Formula  Symmetry  Functional  Result
MgZn3S4  P-43m  DFT-LDA  unit cell volume 154.9 Å³; number of formula units Z 1
Lu₃Te₂SeH₃  R32  PET-OMAD-S (machine-learned potential)  unit cell volume (hexagonal axes) 455.2 Å³; number of formula units Z 3
In₂GaP₃  P3m1  PET-OMAD-S (machine-learned potential)  unit cell volume (Z = 1) 141.9 Å³; volume per atom 23.65 Å³
AgInBr2I2  P1  r2SCAN meta-GGA  unit cell volume 237.4 Å³; number of formula units Z 1
MgSb₂  P2₁/m  DFT (PBEsol)  unit cell volume (Z = 2) 155.7 Å³; volume per atom 25.95 Å³
Cs₂AuI  Fm3̄m  HSE06 hybrid DFT  unit cell volume (16 atoms) 741.5 Å³
ZrPt3B  Pm-3m  GAM  unit cell volume (Z = 1) 76.97 Å³
ErYO2Br2  P4mm  r2SCAN+rVV10  unit cell volume 119.2 Å³; number of atoms in the cell 6